Formula  Space group  Functional  Remark  Result
CH₄O₂Se  P1̄  revPBE+D3  -  magnetic moment 0.00 μB per formula unit
Cu2FeAlO5  P2/c  r2SCAN+U  -  net moment 0.00 μB/formula unit
Ni3Ir2Zn4GeSb  Cmmm  r2SCAN  -  total spin moment per formula unit 0.00 μB
Co₇W  Fm3̄m  PBEsol  -  magnetic moment 8.17 μB per formula unit
Ga₂Fe₂Ge₃  C222  r2SCAN  the magnetic order is undecided  total magnetic moment 5.2 μB per formula unit
Sc₂CI₂  P3̄c1  r2SCAN+rVV10  -  magnetic moment 0.00 μB/formula unit
stannite ZnCu₂SiSe₄  -  r2SCAN  -  magnetic moment 0.00 μB per formula unit
RuFeP  P4/nmm  r2SCAN  -  total spin moment 0.00 μB per formula unit
WReS₃Se  P3m1  r2SCAN-L  another spin order may be lower  net magnetic moment 0.86 μB/formula unit
Cu2HgGeTeSe3  Cm  r2SCANh  -  total spin moment 0.00 μB per formula unit
Mg2SnMoSe6  P-1  r2SCAN+rVV10  -  magnetic moment 0.00 μB per formula unit
PdNi₂Si₄  C2/m  r2SCAN  -  total magnetic moment per formula unit 0.00 μB
Mn₃PN₄  P4̄3m  r2SCAN  -  net magnetic moment 4.0 μB per formula unit
MnIr2Al3  P4/mmm  r2SCAN  other calculations of this phase find no net moment  net magnetic moment 2.75 μB/formula unit
Mn₃Ni₂F₁₀  C2/m  PBE  -  magnetic moment 11.00 μB/formula unit
U₂NiRbS₄  Cmcm  r2SCAN  -  total spin moment per formula unit 5.00 μB
Yb3Mg2Ga  P-3m1  r2SCAN  -  net magnetic moment 0.00 μB/formula unit
Pb2Al6SnSi6O24  P3  r2SCAN  -  net moment per formula unit 0.00 μB
ReZrS₂Te₂  P6̄m2  PBE+D3(BJ)  -  net moment per formula unit 0.11 μB
Al₃Pd₂Pr  P6/mmm  r2SCAN  4f moments left out  magnetic moment 0.00 μB/formula unit
Ag2ScO4  C2/c  r2SCAN  -  total spin moment per formula unit 0.00 μB
Y₂Sr₃Si₃  P4/mbm  r2SCAN  the magnetic order is undecided  net magnetic moment 0.39 μB per formula unit
LiBaP  P-6m2  HSEsol  -  total magnetic moment 0.00 μB/formula unit
SnCdPt₄Na₄  C2  r2SCAN  -  magnetic moment 0.00 μB per formula unit
L12 Pt₃Lu  -  HSE06  -  total magnetization per formula unit 0.57 Bohr magnetons
Ca5Ir3S4O8  Amm2  PBEsol  another spin order may be lower  net moment per formula unit 0.84 μB
TaMoRu2Co2  Imm2  PBEsol  doubtful; another spin order may be lower  total magnetization per formula unit 0.76 Bohr magnetons
MnFe  Cmmm  PBEsol  doubtful  magnetic moment 0.00 μB/formula unit
LiBO2  I-42d  r2SCAN+rVV10  -  magnetic moment per formula unit 0.00 μB
Ag15Cu8Hg(PO4)8  P1  r2SCAN  the magnetic order is undecided  total spin moment 1.00 μB/formula unit
InHf3N5  Cmcm  r2SCAN  -  magnetic moment 0.00 μB per formula unit
VBiPbO₅  C2/m  r2SCAN+rVV10  -  magnetic moment 0.00 μB/formula unit